Compound	Symmetry	System	Method	Remark	Result
SnNb2O6	C2/c	-	RPBE	-	ΔE<sub>f</sub> -2.22 eV/atom
Ti<sub>2</sub>Ni<sub>9</sub>In	P4/mmm	-	r²SCAN	-	zz component of the Ti electric-field-gradient tensor in its principal axis system 0.25 ×10²¹ V/m²; asymmetry parameter of the electric field gradient at Ti 0.00; Ti NQCC (absolute value) 1.48 MHz; maximum titanium nuclear quadrupole resonance (NQR) frequency 0.318 MHz; zz component of the In electric-field-gradient tensor in its principal axis system 1.36 ×10²¹ V/m²; asymmetry parameter of the electric field gradient at In 0.00
Hf0.233Zr0.767S3	P21/m	random alloy	r²SCAN+rVV10	-	cell volume per atom 20.8 Å^3/atom
TlUSeS<sub>2</sub>	Pmmn	-	HSE	-	calculated E<sub>g</sub> (direct) 0.53 eV
Fe<sub>3</sub>Ir<sub>4</sub>	I4/mmm	-	GGA-PBEsol	-	resistivity ρ at 300 K 26.0 μΩ cm
SrNbVO<sub>6</sub>	P3	electrons	r²SCAN + SOC	The electrons are so heavy that they may hop rather than move in bands, which the calculation assumes	absolute Seebeck coefficient S(T = 600 K) at doping level N = 1e+18 cm⁻³ -868 μV K⁻¹; absolute Seebeck coefficient S(T = 600 K) at doping level N = 1e+19 cm⁻³ -670 μV K⁻¹; absolute Seebeck coefficient S(T = 600 K) at doping level N = 1e+20 cm⁻³ -471 μV K⁻¹; absolute Seebeck coefficient S(T = 600 K) at doping level N = 1e+21 cm⁻³ -272 μV K⁻¹
Na<sub>3</sub>SbSe<sub>3</sub>	P2<sub>1</sub>3	-	r²SCAN+rVV10 shifted to the HSE06 gap	-	direct absorption edge (α = 10 μm⁻¹) 2.80 eV; optical absorption coefficient for vertical transitions at a wavelength of 589 nm 0.00 per μm; ideal solar conversion efficiency of a 0.5 micron thick PV cell without phonon-assisted absorption 7.1 %
(11-20)-oriented SrSnTeO<sub>6</sub> surface	P312	d<sub>slab</sub> = 8.0 Å	r²SCAN	-	surface electron affinity 4.87 eV
Rb2LiCeI6	Fm-3m	-	HSE	-	max abs(m) in Ce atomic spheres 1.00 μ_B
Y2MgTiN	P4/mmm	-	r²SCAN	-	net magnetic moment μ 0.00 μB/atom
HgBeO2	I-42d	-	r²SCAN shifted to the HSE06 gap	-	calculated excess of the optical onset over the energy gap 0.35 eV; direct absorption edge (α = 10 μm⁻¹) 2.44 eV; optical absorption coefficient for vertical transitions at a wavelength of 589 nm 7.0 per μm; ideal solar conversion efficiency of a 0.5 micron thick PV cell without phonon-assisted absorption 21.1 %
Y<sub>3</sub>IrO<sub>7</sub>	Cmcm	-	r²SCAN shifted to the HSE06 gap	-	real part of the refractive index for E ∥ a at 589 nm 2.58; refractive index for 589 nm light polarised parallel to the b-axis 2.31; refractive index at 589 nm for light polarized along c 2.32
Ba2HfS4	P21/m	-	r²SCAN+rVV10 shifted to the HSE06 gap	-	long-wavelength index of refraction 2.19; electronic part of the relative permittivity (ε<sub>el</sub>) 4.80; real refractive index (589 nm) 2.29; long-wavelength birefringence 0.032; refractive-index anisotropy at 589 nm 0.033; Abbe number V<sub>d</sub> 16
RbNaCdF<sub>6</sub>	P312	[11-20], [0001] shear strain component = +4.5%	r²SCAN	-	lowest optical-branch frequency at the BZ center (negative for an imaginary mode) 34.50 cm^-1
LaSBr	P4/nmm	-	PBEsol+D3(BJ)+U	-	calculated energy gap 2.69 eV
SrZrO<sub>3</sub>(010) (Pnma) deposited on Al(100) (Fm-3m)	-	-	r²SCAN+rVV10	carriers leaked into the film; it rests on a soft mode; an idealized interface; this method failed its lab check	inverse interface capacitance 1/C<sub>i</sub> (ions relaxed) -1.5 m²/F; ΔEOT (relaxed ions) -0.5 Å
Ag<sub>2</sub>MgSnTe<sub>4</sub>	I-42m	-	r²SCAN+rVV10	-	average self-force constant of Ag 54 N/m; average self-force constant of Mg 72 N/m; average self-force constant of Sn 144 N/m; average self-force constant of Te 103 N/m
columbite-type ZnV<sub>2</sub>O<sub>6</sub>	-	oxygen self-interstitial	HSE	-	trap level E<sub>t</sub> − E<sub>v</sub> (+4/+2) 0.63 eV; trap depth E<sub>c</sub> − E<sub>t</sub> (+4/+2) 2.88 eV; trap level E<sub>t</sub> − E<sub>v</sub> (+2/+1) 1.37 eV; trap depth E<sub>c</sub> − E<sub>t</sub> (+2/+1) 2.14 eV; trap level E<sub>t</sub> − E<sub>v</sub> (+1/0) 1.59 eV; trap depth E<sub>c</sub> − E<sub>t</sub> (+1/0) 1.92 eV
Cs2PtHg	P-3m1	-	r²SCAN	-	reflectance at a wavelength of 450 nm 28 %; reflectance at a wavelength of 550 nm 27 %; reflectance at a wavelength of 633 nm 28 %; reflectance at a wavelength of 650 nm 28 %
Sr2CdWO6	P21/c, monoclinic	-	r²SCAN	-	zz component of the Sr electric-field-gradient tensor in its principal axis system -4.40 ×10²¹ V/m²; asymmetry parameter of the electric field gradient at Sr 0.28; Sr NQCC (absolute value) 32.4 MHz; maximum strontium nuclear quadrupole resonance (NQR) frequency 5.37 MHz; zz component of the Cd electric-field-gradient tensor in its principal axis system -1.57 ×10²¹ V/m²; asymmetry parameter of the electric field gradient at Cd 0.87
Fe<sub>3</sub>RhIr<sub>3</sub>	P6<sub>3</sub>/m	-	r²SCAN	-	Fe 3d projected DOS at the Fermi level (states/eV per Fe atom) 0.62; Rh 4d projected DOS at the Fermi level (states/eV per Rh atom) 0.73; Ir 5d projected DOS at the Fermi level (states/eV per Ir atom) 0.64
Ca<sub>4</sub>RuO<sub>6</sub>	R-3c	-	r²SCAN	-	rigidity modulus 59.5 GPa; modulus of elasticity in tension 153 GPa; Poisson ratio 0.29; D<sub>calc</sub> 4.25 g cm⁻³; B 117 GPa; A<sub>U</sub> 0.54
(001)-oriented La<sub>3</sub>Y<sub>2</sub>ScTe<sub>6</sub> surface	C2/m	top layer Te, then Sc	r²SCAN+rVV10	-	workfunction 4.17 eV
CsLu(SeO<sub>4</sub>)<sub>2</sub>	P-3	-	r²SCAN	-	CBM effective mass 0.62 m_e
RbLiSnCl<sub>4</sub>	P2<sub>1</sub>/m	-	r²SCAN+rVV10	-	energy above the convex hull 56 meV/atom; cohesive energy 3.35 eV/atom; D<sub>calc</sub> 3.04 g cm⁻³; ΔH<sub>f</sub> (incl. SOC) -1.754 eV/atom
YSc<sub>2</sub>Au<sub>4</sub>In	R-3m	-	r²SCAN	-	plasma frequency 3.17 eV; rms band velocity at the Fermi level 4.11 ×10⁵ m/s; product of electrical resistivity ρ and carrier mean free path λ 21.9 ×10⁻¹⁶ Ω m²; lowest free-carrier plasma energy 3.09 eV; maximum plasma energy ħω_p 3.31 eV; ρ<sub>0λ</sub> along the best axis 20.4 ×10⁻¹⁶ Ω m²
Ta<sub>5</sub>Se<sub>2</sub>	I4/mmm	-	r²SCAN+D4	-	rigidity modulus 43 GPa; modulus of elasticity in tension 109 GPa
Cs2CaPuBr6	Fm-3m	-	r²SCAN+U	-	mean atoms-in-molecules (AIM) basin volume for Cs 44.2 Å³; mean atoms-in-molecules (AIM) basin volume for Ca 13.4 Å³; mean atoms-in-molecules (AIM) basin volume for Pu 24.3 Å³; mean atoms-in-molecules (AIM) basin volume for Br 44.1 Å³
C<sub>6</sub>H<sub>15</sub>N<sub>3</sub>O<sub>10</sub>P<sub>2</sub>	P2<sub>1</sub>	-	r²SCAN+rVV10	-	avg. Bader charge (C) 0.67 e; avg. Bader charge (H) 0.44 e; avg. Bader charge (P) 3.88 e; avg. Bader charge (O) -1.46 e; avg. Bader charge (N) -1.30 e
PtNi5	P-6m2	-1.5% biaxial strain in the (0001) plane	r²SCAN	doubtful: the run may have ended in a false, metastable or unconverged electronic or spin state	lowest optical-branch frequency at the BZ center (negative for an imaginary mode) -295.2 cm^-1
V<sub>5</sub>W<sub>2</sub>	R-3m	-	PET-MAD-S 1.6 (machine-learned potential)	-	lowest optical-branch frequency at the BZ center (negative for an imaginary mode) 127.1 cm^-1
BaCu<sub>2</sub>	P6/mmm	-	DFT-LDA	without LO-TO splitting	ω<sub>max</sub>(Γ) 183 cm^-1